First-principles data

PET-OMat-S (machine-learned potential) gives CoPd<sub>2</sub>In<sub>2</sub> (P3m1, No. 156) a C44 of 34.79 GPa, a Poisson's ratio (Voigt–Reuss–Hill average) of 0.389, a polycrystalline longitudinal elastic wave velocity v<sub>l</sub> of 3.811 km/s, a S-wave velocity of the polycrystalline material of 1.623 km/s and an elastic-constant Debye temperature T<sub>D</sub> of 207.2 K.